DFT results

Crystal, Space group, Case, Functional, Electron effective mass [mₑ]
platinum disulphide (PtS₂), Pbca, -, r2SCAN+rVV10, 0.66
AgO₈TeZr₂, C2/m, -, r2SCAN, 2.90
KIrCl2F4, P42/mcm, -, r2SCAN, 11.00
BeCuGaSe₃, Cc, -, r2SCAN, 0.16
CsHPSe₃, C2/m, -, r2SCAN+rVV10, 0.46
Mg₂O₃Sr, Immm, -, mBJ, 0.54
B₂NbO₆Rb, Pmn2₁, -, r2SCAN, 1.20
HfMgO₅Si, C2/c, -, PBEsol, 0.47
Cs₂HgTe₂, C2/m, -, AM05, 0.35
KNaOsO4, I-4, -, r2SCAN, 3.40
Ba6Te2Se3S, C2/m, -, r2SCAN+rVV10, 0.41
CsHI₂, I4/mcm, uniaxial [100] strain of -1%, r2SCAN+SOC, 0.68
CaIrO₆Zn₂, C2/c, -, r2SCAN, 3.40
As₂Na₈Se, C2/m, -, r2SCAN+rVV10, 0.14